Computed values

Fr2TiSi3O9 [P63/m] by r²SCANh → conventional cell volume 443.7 Å³, number of formula units Z 2
Ti2Ir [Cmcm] by r²SCAN → cell volume (12 atoms) 182.5 Å³
tetragonal FeCo4Pd3 [#139] by EAM (force field) → unit-cell volume 204.2 Å³, number of atoms in the cell 16
orthorhombic ScPtAl [#62] by r²SCAN → unit cell volume 209.6 Å³, number of formula units Z 4